crystal	symmetry	method	result
AlTc2Zr3	P4/mmm	r²SCAN	cell volume V 109.3 Å³; number of atoms in the cell 6
AuLiMgSn	F-43m	GGA-PBEsol	volume of the conventional unit cell (Z = 4) 287.4 Å³
S4Sc4Se	I4/m	r²SCAN	unit cell volume (18 atoms) 358.7 Å³
ordered In0.5Ga0.5Te0.5Se0.25S0.25	Cm	MACE-MPA-0+D3(BJ) (machine-learned potential)	unit cell volume (16 atoms) 463.9 Å³
Al3Ga4N3Sb4	R3m	GGA-PBEsol	volume of the conventional unit cell (hexagonal axes, 42 atoms) 840.7 Å³; volume per atom 20.02 Å³
Ge3N8Si3	P-6	PET-OMat-S (machine-learned potential)	conventional cell volume 162.5 Å³; number of formula units Z 1; volume per atom 11.61 Å³
CaMg4Zn	Pmma	r²SCAN	unit cell volume 288.1 Å³; number of formula units Z 2
TiTe3	P4/mmm	r²SCAN	conventional cell volume (Z = 1) 115.5 Å³
ordered Zn0.5Hg0.5Se0.5Te0.5	P3m1	PET-OMAD-S (machine-learned potential)	unit-cell volume (8 atoms) 226.3 Å³
hexagonal close-packed Li	-	LDA	cell volume 38.03 Å³; number of atoms in the cell 2
MoO6W	R3	r2SCAN+rVV10	conventional cell volume (hexagonal axes) 308.2 Å³; number of formula units Z 3
NiPd5C2	C2	HSE	unit cell volume (Z = 2) 200.2 Å³; volume per atom 12.51 Å³
As2BGa	Aem2	rev-vdW-DF2	unit cell volume 350.0 Å³; number of atoms in the cell 16; volume per atom 21.87 Å³
Al7As2N3Sb2	P1	SevenNet-l3i5 (machine-learned potential)	unit cell volume (Z = 1) 247.6 Å³; volume per atom 17.69 Å³
Mo2SSe3	P3m1	rev-vdW-DF2	conventional cell volume 120.5 Å³; number of formula units Z 1
CuGa2LaZn	I-4m2	r²SCAN	volume of the unit cell 189.3 Å³; number of formula units Z 2
Ba2Ni3N2	Aea2	r²SCAN	unit-cell volume (28 atoms) 539.3 Å³; volume per atom 19.26 Å³
AgC2Rb	P4/mmm	r²SCAN	unit-cell volume 107.0 Å³; number of formula units Z 1; volume per atom 26.76 Å³
tetragonal OPb	-	r2SCAN+rVV10	volume of the unit cell (Z = 2) 78.70 Å³
HgN2Si	P-6m2	PBE+D3(BJ)	unit cell volume 58.39 Å³; number of atoms in the cell 4; volume per atom 14.60 Å³
AgBr	Pm-3m	HSE	volume of the conventional unit cell (6 atoms) 171.5 Å³
BrCs2I5Si	I4mm	MACE-MPA-0 (machine-learned potential)	volume of the unit cell 789.8 Å³; number of formula units Z 2
ZnGa2SiSb4	P-42m	HSE06+D3	volume of the unit cell 215.6 Å³; number of formula units Z 1
CeNi2Si2	I4/mmm	GGA-PBEsol	cell volume 150.1 Å³; number of formula units Z 2